CuZnSb2 (P-3m1) was studied in r²SCAN, where its energy above the convex hull equals 139 meV per atom, its cohesive energy equals 2.55 eV/atom, its total density of states (TDOS) at E_F equals 0.44 per eV per atom, its bare Sommerfeld coefficient equals 4.16 mJ/(mol K²), its calculated density equals 7.46 g/cc and its E_form (SOC) equals 0.067 eV/atom.

LaNiPdAl5 (Imm2) was studied in r²SCAN, where its energy above the convex hull equals 4 meV per atom, its cohesive energy equals 4.52 eV/atom, its total density of states (TDOS) at E_F equals 0.30 per eV per atom, its bare Sommerfeld coefficient equals 5.76 mJ/(mol K²) and its calculated density equals 5.11 g/cc.

Within r²SCAN+rVV10, SrPd4Bi12 (Im-3) is found to have an energy above the convex hull of 17 meV per atom, a cohesive energy of 3.23 eV/atom, a total density of states (TDOS) at E_F of 0.52 per eV per atom, a bare Sommerfeld coefficient of 20.7 mJ/(mol K²), a calculated density of 10.34 g/cc and an E_form (SOC) of -0.234 eV/atom.

AgLa4Pt (F-43m) was studied in r²SCAN, where its energy above the convex hull equals 21 meV per atom, its cohesive energy equals 4.58 eV/atom, its total density of states (TDOS) at E_F equals 1.06 per eV per atom, its bare Sommerfeld coefficient equals 14.94 mJ/(mol K²), its calculated density equals 7.83 g/cc and its E_form (SOC) equals -0.533 eV/atom.